{"compound": "Cr₀.₅Zr₀.₅N", "space_group": "Fm-3m", "system": "substitutionally disordered alloy", "method": "r2SCAN meta-GGA", "mixing energy [meV per atom]": 119.5, "Ω (regular solution model) [eV per shared site]": 0.956, "D_calc [g/cc]": 6.64, "volume in excess of the Vegard's law prediction [%]": 3.0}
{"compound": "Mn₂.₅Zr₂.₅Si₃", "space_group": "P6₃/mcm", "system": "substitutionally disordered alloy", "method": "r2SCAN meta-GGA", "mixing energy [meV per atom]": 124.4, "Ω (regular solution model) [eV per shared site]": 0.796, "net spin moment ms [μB per atom]": 1.00, "D_calc [g/cc]": 5.62, "volume in excess of the Vegard's law prediction [%]": 5.6}
{"compound": "LaV₀.₇₅Fe₀.₂₅O₃", "space_group": "P2₁/c", "system": "substitutionally disordered alloy", "method": "r2SCAN+U", "mixing energy [meV per atom]": 7.5, "Ω (regular solution model) [eV per shared site]": 0.199, "D_calc [g/cc]": 6.51, "volume in excess of the Vegard's law prediction [%]": 0.3}
{"compound": "Y1.5In0.5O3", "space_group": "Ia-3", "system": "random alloy", "method": "r2SCAN meta-GGA", "mixing energy [meV per atom]": 25.5, "Ω (regular solution model) [eV per shared site]": 0.340, "D_calc [g/cc]": 5.47, "volume in excess of the Vegard's law prediction [%]": 0.2}
{"compound": "In₀.₂₅Dy₀.₇₅TaO₄", "space_group": "P2/c", "system": "substitutionally disordered alloy", "method": "r2SCAN meta-GGA", "mixing energy [meV per atom]": 16.1, "Ω (regular solution model) [eV per shared site]": 0.515, "D_calc [g/cc]": 8.89, "volume in excess of the Vegard's law prediction [%]": 1.1}
{"compound": "Co₂Mn₀.₅Zr₀.₅Sn", "space_group": "Fm-3m", "system": "substitutionally disordered alloy", "method": "r2SCAN meta-GGA", "mixing energy [meV per atom]": 32.0, "Ω (regular solution model) [eV per shared site]": 0.512, "net spin moment ms [μB per atom]": 0.88, "D_calc [g/cc]": 8.98, "volume in excess of the Vegard's law prediction [%]": 0.6}
{"compound": "Co₀.₂₅Fe₀.₇₅B", "space_group": "Pnma", "system": "substitutionally disordered alloy", "method": "r2SCAN meta-GGA", "mixing energy [meV per atom]": 26.8, "Ω (regular solution model) [eV per shared site]": 0.286, "D_calc [g/cc]": 7.01, "volume in excess of the Vegard's law prediction [%]": 0.1}
{"compound": "Ba₂Ir₀.₇₃₃Sn₀.₂₆₇O₄", "space_group": "I4/mmm", "system": "substitutionally disordered alloy", "method": "r2SCAN meta-GGA", "mixing energy [meV per atom]": -0.6, "Ω (regular solution model) [eV per shared site]": -0.022, "net spin moment ms [μB per atom]": 0.10, "D_calc [g/cc]": 7.74, "volume in excess of the Vegard's law prediction [%]": 0.1}
{"compound": "GaSeS (S fraction 0.75)", "space_group": "P6₃/mmc", "system": "substitutionally disordered alloy", "method": "r2SCAN+rVV10", "mixing energy [meV per atom]": 3.6, "Ω (regular solution model) [eV per shared site]": 0.039, "D_calc [g/cc]": 4.21, "volume in excess of the Vegard's law prediction [%]": 0.3}
{"compound": "Pb0.938Cr0.062S", "space_group": "Fm-3m", "system": "random alloy", "method": "r2SCAN+rVV10", "mixing energy [meV per atom]": 28.5, "Ω (regular solution model) [eV per shared site]": 0.973, "D_calc [g/cc]": 7.41, "volume in excess of the Vegard's law prediction [%]": 1.0}
{"compound": "YSi₀.₅Ga₀.₅", "space_group": "Cmcm", "system": "substitutionally disordered alloy", "method": "r2SCAN meta-GGA", "mixing energy [meV per atom]": -15.6, "Ω (regular solution model) [eV per shared site]": -0.125, "net spin moment ms [μB per atom]": 0.00, "D_calc [g/cc]": 5.02, "volume in excess of the Vegard's law prediction [%]": -0.1}